First-principles data

With DFT (r2SCAN), we obtain for Rh3Zn4 (R-3) a volume of the conventional unit cell (hexagonal axes) of 560.3 Å³ and a number of formula units Z of 6.